Simulation summary

HfZr2Pd4Sb4 (I-42m, no. 121), at T = 600 K by DFT-r2SCAN -> lattice thermal conductivity 3.5 W/m·K, kL (no isotope scattering) 3.5 W/m·K, lattice contribution to the thermal conductivity with 100 nm grains 2.3 W/m·K, lattice component of thermal diffusivity 2.0 mm²/s, CV/V 1.79 MJ/(m³ K), Cv-weighted anharmonic phonon linewidth as % of frequency 1.3